Simulation summary

1. P₂Se₃Y₄ (space group P-6m2): DFT-LDA conventional cell volume (9 atoms) 227.6 Å³
2. ZrNbAg6 (space group Amm2): r2SCAN meta-GGA conventional cell volume 868.8 Å³, number of formula units Z 6
3. rocksalt zirconium(IV) carbide: r2SCAN meta-GGA conventional cell volume 104.6 Å³, number of atoms in the cell 8
4. Cu₂Ga₆Ti₃Zn (space group C2/m): r2SCAN meta-GGA conventional cell volume 346.5 Å³, number of formula units Z 2
5. CrNa₂O₃ (space group Cc): r2SCAN meta-GGA conventional cell volume 307.9 Å³, number of atoms in the cell 24
6. Bi₂GeTe₄ (space group R-3m): DFT-LDA conventional cell volume (hexagonal axes) 656.1 Å³, number of formula units Z 3
7. tetragonal double perovskite strontium zinc tungstate: PET-OMat-S+D3(BJ) (machine-learned potential) conventional cell volume 255.5 Å³, number of formula units Z 2, volume per atom 12.78 Å³
8. barium dicarbide (space group C2/c): r2SCAN meta-GGA conventional cell volume (Z = 4) 280.1 Å³